Ta₄CTe₅ (C2/m) by r2SCAN → average volume of tantalum atoms by Bader partitioning 14.7 Å³, average volume of carbon atoms by Bader partitioning 12.2 Å³, average volume of tellurium atoms by Bader partitioning 32.7 Å³
Ag₄Se₂S (C2/m) by r2SCAN → imaginary part of the interband dielectric function at 3 eV 5.6, imaginary part of the interband dielectric function at 5 eV 9.2
Mg₂Rh₃Sn (Cmmm) by r2SCAN → modulus of rigidity 82.9 GPa, Young's modulus of elasticity 210 GPa, transverse contraction ratio 0.26, mass per unit volume 8.60 g/cc, inverse volume compressibility 148 GPa, universal anisotropy index A^U 0.10
amorphous Si77B23 oxynitride with 23% N by r²SCAN+rVV10 (remark: a learned potential made the glass) → ε_∞ 2.48, static dielectric constant 4.51